At the PET-OMat-S (machine-learned potential) level, MgSiO₃ in R32 shows a cell volume (hexagonal axes) of 268.4 Å³ and a number of atoms in the cell of 30.

At the AM05 level, TiIr2Ga in Fm-3m shows a cell volume of 226.3 Å³ and a number of atoms in the cell of 16.

According to PBEsol, YAgSb₂ in P4/nmm has a cell volume of 187.8 Å³ and a number of formula units Z of 2.

According to MACE-MPA-0+D3(BJ) (machine-learned potential), HfZr₃P₄I₄ in P3m1 has a cell volume of 336.2 Å³ and a number of atoms in the cell of 12.

At the MACE-MPA-0 (machine-learned potential) level, w-BN in P63mc shows a cell volume (4 atoms) of 23.41 Å³.

At the HSEsol level, orthorhombic SmAlO₃ shows a cell volume (20 atoms) of 203.8 Å³ and a volume per atom of 10.19 Å³.

At the r2SCAN level, CaVCrB₆ in Imm2 shows a cell volume of 169.0 Å³ and a number of atoms in the cell of 18.

At the PBE level, In₃GaPAs₃ in R3m shows a cell volume (hexagonal axes) of 657.7 Å³, a number of formula units Z of 3 and a volume per atom of 27.41 Å³.

According to PET-MAD-S 1.6 (machine-learned potential), TiWN₂ in P3m1 has a cell volume of 94.61 Å³ and a number of formula units Z of 2.

According to LDA, LaYNb₂O₈ in C2 has a cell volume (Z = 2) of 298.8 Å³.

At the r2SCAN level, RuRhAu₂ in F222 shows a cell volume of 246.9 Å³, a number of atoms in the cell of 16 and a volume per atom of 15.43 Å³.

According to r2SCAN, NiAg₂Cu₂Al₅ in Cm has a cell volume (20 atoms) of 298.4 Å³.